With DFT (r2SCAN), we obtain for Y2CoNi3Ga4 in P-4m2 a ⟨V$_{Bader}$⟩(Y) of 15.3 Å3, a ⟨V$_{Bader}$⟩(Co) of 15.3 Å3, a ⟨V$_{Bader}$⟩(Ni) of 16.3 Å3 and a ⟨V$_{Bader}$⟩(Ga) of 16.4 Å3.

With r²SCAN+U, we obtain for trigonal AgCl$_6$MgV in P$\bar{3}$1c a ⟨V$_{Bader}$⟩(Ag) of 19.8 Å3, a ⟨V$_{Bader}$⟩(Mg) of 5.5 Å3, a ⟨V$_{Bader}$⟩(V) of 9.4 Å3 and a ⟨V$_{Bader}$⟩(Cl) of 28.2 Å3.

Calculations on orthorhombic BaCeCuTe$_3$ in Cmcm with r²SCAN+rVV10 yield a ⟨V$_{Bader}$⟩(Ba) of 28.6 Å3, a ⟨V$_{Bader}$⟩(Ce) of 22.0 Å3, a ⟨V$_{Bader}$⟩(Cu) of 16.9 Å3 and a ⟨V$_{Bader}$⟩(Te) of 42.7 Å3.

Calculations on monoclinic La$_3$Pd$_4$Si$_2$ in C2/m with DFT (r2SCAN) yield a ⟨V$_{Bader}$⟩(La) of 22.0 Å3, a ⟨V$_{Bader}$⟩(Pd) of 24.1 Å3 and a ⟨V$_{Bader}$⟩(Si) of 20.2 Å3.

With r²SCAN+U, we obtain for monoclinic CoO$_4$Pt in P2$_1$/c a ⟨V$_{Bader}$⟩(Co) of 7.1 Å3, a ⟨V$_{Bader}$⟩(Pt) of 11.5 Å3 and a ⟨V$_{Bader}$⟩(O) of 10.0 Å3.

Calculations on Ti4NSe5 in C2/m with DFT (r2SCAN) yield a ⟨V$_{Bader}$⟩(Ti) of 9.6 Å3, a ⟨V$_{Bader}$⟩(N) of 13.4 Å3 and a ⟨V$_{Bader}$⟩(Se) of 26.3 Å3.

Calculations on trigonal F$_6$IrLiNa in P$\bar{3}$1c with DFT (r2SCAN) yield a ⟨V$_{Bader}$⟩(Na) of 8.2 Å3, a ⟨V$_{Bader}$⟩(Li) of 3.0 Å3, a ⟨V$_{Bader}$⟩(Ir) of 12.2 Å3 and a ⟨V$_{Bader}$⟩(F) of 15.0 Å3.

Calculations on orthorhombic BaCuSr$_2$ in Cmcm with r²SCAN+rVV10 yield a ⟨V$_{Bader}$⟩(Ba) of 43.4 Å3, a ⟨V$_{Bader}$⟩(Sr) of 38.9 Å3 and a ⟨V$_{Bader}$⟩(Cu) of 49.8 Å3.

With r²SCAN+rVV10, we obtain for triclinic C$_7$H$_5$BrO$_3$ in P$\bar{1}$ a ⟨V$_{Bader}$⟩(C) of 9.1 Å3, a ⟨V$_{Bader}$⟩(H) of 4.6 Å3, a ⟨V$_{Bader}$⟩(O) of 17.0 Å3 and a ⟨V$_{Bader}$⟩(Br) of 36.1 Å3.

Calculations on Ruddlesden-Popper Ba$_3$S$_7$Zr$_2$ in P4$_2$/mnm with r²SCAN+rVV10 yield a ⟨V$_{Bader}$⟩(Ba) of 27.4 Å3, a ⟨V$_{Bader}$⟩(Zr) of 12.1 Å3 and a ⟨V$_{Bader}$⟩(S) of 30.4 Å3.

With DFT (r2SCAN), we obtain for BaPtCuAl in R3m a ⟨V$_{Bader}$⟩(Ba) of 29.4 Å3, a ⟨V$_{Bader}$⟩(Pt) of 32.9 Å3, a ⟨V$_{Bader}$⟩(Cu) of 20.2 Å3 and a ⟨V$_{Bader}$⟩(Al) of 11.4 Å3.

Calculations on cubic Ca$_3$O$_{12}$Si$_3$W$_2$ in Ia$\bar{3}$d with r²SCAN+U yield a ⟨V$_{Bader}$⟩(Ca) of 11.4 Å3, a ⟨V$_{Bader}$⟩(W) of 13.2 Å3, a ⟨V$_{Bader}$⟩(Si) of 2.9 Å3 and a ⟨V$_{Bader}$⟩(O) of 13.6 Å3.